{"compound": "InGa5As3Sb3", "space_group": "P3m1, #156", "method": "N12", "minimum optical phonon frequency ω_min at the Γ point (imaginary modes negative) [cm⁻¹]": 33.34}
{"compound": "Cs3NaTe", "space_group": "Pm-3m, #221", "method": "PBEsol", "minimum optical phonon frequency ω_min at the Γ point (imaginary modes negative) [cm⁻¹]": 10.42, "birefringence (ne − no)": 0.000}
{"compound": "VNb", "space_group": "Fd-3m, #227", "method": "r2SCAN", "minimum optical phonon frequency ω_min at the Γ point (imaginary modes negative) [cm⁻¹]": 177.7}
{"compound": "Cs2HgGeSe4", "space_group": "I-42m, #121", "method": "PBEsol", "minimum optical phonon frequency ω_min at the Γ point (imaginary modes negative) [cm⁻¹]": 34.50}
{"compound": "CsYS2", "space_group": "R-3m, #166", "method": "r2SCAN", "minimum optical phonon frequency ω_min at the Γ point (imaginary modes negative) [cm⁻¹]": 62.31, "mean electronic dielectric constant ε∞": 4.565, "n∞ (orientational average)": 2.137, "birefringence (ne − no)": -0.130}
{"compound": "WZ InP", "system": "-0.8% biaxial strain in the (11-20) plane", "method": "PBEsol", "minimum optical phonon frequency ω_min at the Γ point (imaginary modes negative) [cm⁻¹]": 48.25}
{"compound": "IrB4", "space_group": "R-3m, #166", "method": "PBEsol", "minimum optical phonon frequency ω_min at the Γ point (imaginary modes negative) [cm⁻¹]": 180.1}
{"compound": "Cs4KCuO2S", "space_group": "P4/mmm, #123", "method": "MACE-MPA-0+D3(BJ) (machine-learned potential)", "minimum optical phonon frequency ω_min at the Γ point (imaginary modes negative) [cm⁻¹]": 11.97}
{"compound": "TiNi4Cu5", "space_group": "P4/mmm, #123", "method": "PET-OMat-S (machine-learned potential)", "minimum optical phonon frequency ω_min at the Γ point (imaginary modes negative) [cm⁻¹]": 79.18}
{"compound": "NbRuIr", "space_group": "P63/mmc, #194", "method": "PBEsol", "minimum optical phonon frequency ω_min at the Γ point (imaginary modes negative) [cm⁻¹]": 73.00, "phonon resistivity ρph perpendicular to c at T = 300 K [micro-ohm cm]": 28.49, "e-ph resistivity at 300 K (I ∥ c) [micro-ohm cm]": 22.33, "electron-phonon coupling constant λ": 0.457, "electron mean free path (EMFP) at 300 K [nm]": 6.939}
{"compound": "Y2AlN3", "space_group": "Immm, #71", "system": "+2.4% biaxial strain in the (010) plane, other dimensions held", "method": "PBEsol", "minimum optical phonon frequency ω_min at the Γ point (imaginary modes negative) [cm⁻¹]": -273.3}
{"compound": "Cu2ZnSnSe4", "space_group": "I-42m, #121", "system": "-0.8% uniaxial strain along [110]", "method": "r2SCAN", "minimum optical phonon frequency ω_min at the Γ point (imaginary modes negative) [cm⁻¹]": 59.09}
{"compound": "CsVOBrCl3", "space_group": "P1, #1", "system": "-2% biaxial strain in the (100) plane", "method": "r2SCAN", "minimum optical phonon frequency ω_min at the Γ point (imaginary modes negative) [cm⁻¹]": 48.08}
{"compound": "MgHgZn2O4", "space_group": "Pmm2", "method": "PBEsol", "minimum optical phonon frequency ω_min at the Γ point (imaginary modes negative) [cm⁻¹]": 32.11}
{"compound": "TiTe2", "space_group": "R-3m, #166", "method": "optB86b-vdW", "minimum optical phonon frequency ω_min at the Γ point (imaginary modes negative) [cm⁻¹]": 94.66}
{"compound": "YGaO3", "space_group": "R32, #155", "method": "PET-MAD-S 1.6 (machine-learned potential)", "minimum optical phonon frequency ω_min at the Γ point (imaginary modes negative) [cm⁻¹]": 135.5}
{"compound": "WRu4Ag3", "space_group": "I4/mmm, #139", "method": "PBEsol", "minimum optical phonon frequency ω_min at the Γ point (imaginary modes negative) [cm⁻¹]": 80.71}
{"compound": "ScCo3B2", "space_group": "P6/mmm", "system": "+1% uniaxial strain along [11-20]", "method": "MACE-MPA-0 (machine-learned potential)", "minimum optical phonon frequency ω_min at the Γ point (imaginary modes negative) [cm⁻¹]": 150.9}
{"compound": "HgZn3TeSe3", "space_group": "Pm, #6", "method": "r2SCAN", "minimum optical phonon frequency ω_min at the Γ point (imaginary modes negative) [cm⁻¹]": 27.91}
{"compound": "LaPd2Al", "space_group": "R-3m, #166", "method": "HSE12s", "minimum optical phonon frequency ω_min at the Γ point (imaginary modes negative) [cm⁻¹]": 88.70}
{"compound": "Pb2BiInS5", "space_group": "Cmc21, #36", "method": "PET-MAD-S 1.6 (machine-learned potential)", "remark": "doubtful: it relaxed to a cell whose proportions differ from the given one's by over 8%", "minimum optical phonon frequency ω_min at the Γ point (imaginary modes negative) [cm⁻¹]": 15.78}
{"compound": "trigonal Se", "system": "+1.5% uniaxial strain along [1-100]", "method": "rVV10", "remark": "doubtful: it relaxed to a cell whose proportions differ from the given one's by over 8%", "minimum optical phonon frequency ω_min at the Γ point (imaginary modes negative) [cm⁻¹]": 112.2}
{"compound": "CaGa2SiN4", "space_group": "I-42m", "method": "r2SCAN+D3(BJ)", "minimum optical phonon frequency ω_min at the Γ point (imaginary modes negative) [cm⁻¹]": 200.7, "mean electronic dielectric constant ε∞": 5.334, "n∞ (orientational average)": 2.309, "birefringence (ne − no)": -0.057}
{"compound": "GeO2", "space_group": "Ama2, #40", "method": "PBEsol", "minimum optical phonon frequency ω_min at the Γ point (imaginary modes negative) [cm⁻¹]": 26.63}
{"compound": "EuAs2O4I", "space_group": "P4/mmm", "method": "HSE06", "minimum optical phonon frequency ω_min at the Γ point (imaginary modes negative) [cm⁻¹]": -272.9}
{"compound": "Fe3Ag3O4", "space_group": "R-3m, #166", "system": "on the lattice of Ag3Au3O4", "method": "r2SCAN", "minimum optical phonon frequency ω_min at the Γ point (imaginary modes negative) [cm⁻¹]": 41.82}
{"compound": "CaNi3ZnAl", "space_group": "P2/m, #10", "system": "-1.5% uniaxial strain along [100]", "method": "PET-OMat-S (machine-learned potential)", "minimum optical phonon frequency ω_min at the Γ point (imaginary modes negative) [cm⁻¹]": 120.8}
{"compound": "YCuAl5", "space_group": "P4/mmm, #123", "method": "HSEsol", "minimum optical phonon frequency ω_min at the Γ point (imaginary modes negative) [cm⁻¹]": 141.4}
{"compound": "CaCo5", "space_group": "P6/mmm, #191", "method": "SevenNet-l3i5 (machine-learned potential)", "minimum optical phonon frequency ω_min at the Γ point (imaginary modes negative) [cm⁻¹]": 91.69}
{"compound": "Ti2GaAl3", "space_group": "R-3m, #166", "method": "r2SCAN", "minimum optical phonon frequency ω_min at the Γ point (imaginary modes negative) [cm⁻¹]": 89.19}
{"compound": "Ga6AlAsSb6", "space_group": "Imm2, #44", "system": "-1% uniaxial strain along [100]", "method": "PBEsol", "minimum optical phonon frequency ω_min at the Γ point (imaginary modes negative) [cm⁻¹]": 37.67}
{"compound": "HfZnIn", "space_group": "P63/mmc, #194", "method": "MACE-MPA-0 (machine-learned potential)", "minimum optical phonon frequency ω_min at the Γ point (imaginary modes negative) [cm⁻¹]": -58.72}